Simulation summary

| crystal | space group | functional | remark | highest optical phonon frequency at Γ [1/cm] |
|---|---|---|---|---|
| MoZr2TaP4 | Pmm2 | PBEsol | without LO-TO splitting | 397 |